compound; symmetry; case; measured; theory; remark; result
palladium (Pd); -; -; plasma energy 5.67 eV (from infrared Drude fit, optical); r2SCAN; -; "density of states within about 0.2 eV of the Fermi level 2.062 states/eV per atom; mean Fermi velocity 2.885 10⁵ m/s; Drude plasma energy (mean over directions) 7.281 eV; resistivity times mean free path, ρλ (mean over directions) 4.485 10⁻¹⁶ Ω m²"
ordered InP₀.₅Sb₀.₅; R3m; on the lattice of In2PAs; -; PBEsol; -; density of states within about 0.2 eV of the Fermi level 0.038 states/eV per atom
rutile-type rhodium(IV) oxide; -; on the lattice of IrO2; -; LDA; -; density of states within about 0.2 eV of the Fermi level 0.608 states/eV per atom
3R-calcium digermanide; R3̄m; -; -; r2SCAN; -; "density of states within about 0.2 eV of the Fermi level 0.133 states/eV per atom; Drude plasma energy (mean over directions) 1.859 eV; Drude plasma energy (along c) 2.276 eV; resistivity times mean free path, ρλ (mean over directions) 72.67 10⁻¹⁶ Ω m²; resistivity times mean free path, ρλ (in the basal plane) 84.28 10⁻¹⁶ Ω m²; resistivity times mean free path, ρλ (along c) 56.97 10⁻¹⁶ Ω m²"
Ga4 Sr1; I4/mmm; -; -; r2SCAN; -; density of states within about 0.2 eV of the Fermi level 0.186 states/eV per atom
C1 N1 Nb2 Zr2; P4mm; on the lattice of Nb2W2CN; -; RPBE; -; density of states within about 0.2 eV of the Fermi level 0.712 states/eV per atom
Ag1 Al2 Sb1 Sn2; P6̄m2; -; -; PBE; doubtful; density of states within about 0.2 eV of the Fermi level 0.348 states/eV per atom
Ta2RuCu; P4mm; -; -; r2SCAN+D3(BJ); -; "density of states within about 0.2 eV of the Fermi level 0.421 states/eV per atom; mean Fermi velocity 4.267 10⁵ m/s"
Heusler TiCu₂In; Fm3̄m; -; -; PBEsol; -; "density of states within about 0.2 eV of the Fermi level 0.476 states/eV per atom; mean Fermi velocity 4.490 10⁵ m/s; shear modulus (Hill average) 52.90 GPa; Young's modulus (Hill average) 140.9 GPa; elastic constant C11 169.2 GPa; elastic constant C12 124.4 GPa"
B2 ZrRu; Pm3̄m; -; -; PBEsol+SOC; -; "density of states within about 0.2 eV of the Fermi level 0.310 states/eV per atom; mean Fermi velocity 6.947 10⁵ m/s"
hcp Sc; P63/mmc; -; shear modulus 29.4 GPa (α, hcp, 300 K), Young's modulus 75.2 GPa (298 K), C11 99.3 GPa (α, hcp, 300 K), C12 39.7 GPa (hexagonal, single crystal, 298 K); PBEsol; -; "density of states within about 0.2 eV of the Fermi level 1.916 states/eV per atom; mean Fermi velocity 2.446 10⁵ m/s; shear modulus (Hill average) 34.44 GPa; Young's modulus (Hill average) 86.10 GPa; elastic constant C11 107.1 GPa; elastic constant C12 38.97 GPa"
molybdenum monophosphide (MoP); P6̄m2; -; -; r2SCAN; -; "density of states within about 0.2 eV of the Fermi level 0.372 states/eV per atom; mean Fermi velocity 6.395 10⁵ m/s; Drude plasma energy (mean over directions) 5.502 eV; Drude plasma energy (in the basal plane) 5.183 eV; Drude plasma energy (along c) 6.090 eV; resistivity times mean free path, ρλ (mean over directions) 11.45 10⁻¹⁶ Ω m²"
HfWSi4; Cmmm; -; -; PBEsol; -; density of states within about 0.2 eV of the Fermi level 0.326 states/eV per atom
δ-AuSn; -; at 4 GPa; -; PBEsol; -; "density of states within about 0.2 eV of the Fermi level 0.317 states/eV per atom; mean Fermi velocity 11.58 10⁵ m/s; Drude plasma energy (mean over directions) 7.478 eV; Drude plasma energy (in the basal plane) 7.715 eV; Drude plasma energy (along c) 6.978 eV; resistivity times mean free path, ρλ (mean over directions) 10.66 10⁻¹⁶ Ω m²"
ordered PtGe₀.₅Si₀.₅(010) slab; Pmc2₁; 12.0 Å film; -; r2SCAN; doubtful; density of states within about 0.2 eV of the Fermi level 0.397 states/eV per atom
distrontium nitride (Sr₂N); R3̄m; (112̄0) surface plane, 9.5 Å film; -; PBEsol; -; density of states within about 0.2 eV of the Fermi level 0.398 states/eV per atom
tin antimonide (SnSb); I4mm; -; -; PBEsol; -; "density of states within about 0.2 eV of the Fermi level 0.345 states/eV per atom; mean Fermi velocity 12.47 10⁵ m/s; Drude plasma energy (mean over directions) 7.105 eV; Drude plasma energy (in the basal plane) 8.419 eV; Drude plasma energy (along c) 3.112 eV; resistivity times mean free path, ρλ (mean over directions) 13.23 10⁻¹⁶ Ω m²"
delta-TiH2; Fm-3m; at 4.5 GPa; -; PBEsol; -; "density of states within about 0.2 eV of the Fermi level 0.548 states/eV per atom; mean Fermi velocity 1.980 10⁵ m/s; elastic constant C11 139.3 GPa; elastic constant C12 183.5 GPa; elastic constant C44 -17.40 GPa"
YSi2; P6/mmm; -; -; PBEsol; -; "density of states within about 0.2 eV of the Fermi level 0.618 states/eV per atom; mean Fermi velocity 6.561 10⁵ m/s; Drude plasma energy (mean over directions) 6.867 eV; Drude plasma energy (in the basal plane) 7.440 eV; Drude plasma energy (along c) 5.549 eV; resistivity times mean free path, ρλ (mean over directions) 7.742 10⁻¹⁶ Ω m²"
Cu1 Ni2 Zn1(110) slab; Fm3̄m; 6.0 Å film; -; PBE; doubtful; density of states within about 0.2 eV of the Fermi level 0.613 states/eV per atom
purple plague (AuAl2); Fm-3m; at 2.5 GPa; -; r2SCAN; -; "density of states within about 0.2 eV of the Fermi level 0.290 states/eV per atom; mean Fermi velocity 11.24 10⁵ m/s; Drude plasma energy (mean over directions) 7.744 eV; resistivity times mean free path, ρλ (mean over directions) 10.10 10⁻¹⁶ Ω m²"
D022 TiAl3; I4/mmm; -; -; revPBE; -; "density of states within about 0.2 eV of the Fermi level 0.433 states/eV per atom; mean Fermi velocity 4.643 10⁵ m/s"
Heusler HfPd₂Al; -; at 4 GPa; -; r2SCAN; -; "density of states within about 0.2 eV of the Fermi level 0.546 states/eV per atom; mean Fermi velocity 4.901 10⁵ m/s"
trinickel nitride (Ni₃N); P6₃22; -; -; PBEsol; -; density of states within about 0.2 eV of the Fermi level 0.559 states/eV per atom